Calculated properties

| Formula | Space group | Theory | Calculated band gap Eg [eV] |
|---|---|---|---|
| Tl2PaNpSe4 | P2/m | DFT-HSE06 | 0.00 |